TaNbMo (I4/mmm); SevenNet-0 (machine-learned potential); unit cell volume 419.4 Å³; number of formula units Z 8; volume per atom 17.48 Å³
NbTiO4 (I-4m2); PET-OMat-S (machine-learned potential); cell volume V (Z = 2) 154.4 Å³; volume per atom 12.87 Å³
Na3PS2Se2 (Fmm2); PET-OMAD-S (machine-learned potential); unit-cell volume (Z = 4) 715.6 Å³; volume per atom 22.36 Å³
columbium (Nb); DFT (r2SCAN); unit cell volume (2 atoms) 36.11 Å³; volume per atom 18.05 Å³